Calculated properties

When orthorhombic Y$_{3}$BiO$_{4}$Se$_{2}$ [Amm2] is calculated with DFT (LDA) (remark: doubtful: it includes the strain energy of another functional's geometry), the formation energy referenced to the I4/mmm phases of Bi$_{2}$O$_{2}$Se and Y$_{2}$O$_{2}$Se is 12.13 meV per atom.